DFT results

According to r²SCAN, HfNi$_{2}$Si$_{3}$ (I4/mmm) has an E_above_hull of 0.0 meV atom⁻¹, an energy of cohesion of 5.61 eV/atom, a DOS at the Fermi level of 0.30 per eV per atom, a γ$_{bare}$ of 4.26 mJ/(mol K²), a ρ$_{calc}$ of 7.65 g/cc and a ΔH$_{f}$ (incl. SOC) of -0.657 eV/atom. According to PBEsol+DMFT, MgRhZn (Imma) has a Sommerfeld coefficient γ of 2.595 mJ/(mol K²). According to PBEsol+DMFT, YCoGe$_{2}$ (Cmcm) has a Sommerfeld coefficient γ of 4.928 mJ/(mol K²). According to r²SCAN, Pt$_{5}$Cu$_{3}$ (Cmmm) has an E_above_hull of 27 meV atom⁻¹, an energy of cohesion of 5.15 eV/atom, a DOS at the Fermi level of 0.76 per eV per atom, a γ$_{bare}$ of 14.40 mJ/(mol K²), a ρ$_{calc}$ of 17.3 g/cc and a ΔH$_{f}$ (incl. SOC) of -0.124 eV/atom.